With r2SCAN meta-GGA, we obtain for orthorhombic lithium dihydrogen phosphite (LiH2PO3) (Pna21) (at 300 K) a 90% quantile of the κ_L-weighted phonon frequency distribution of 164 cm-1.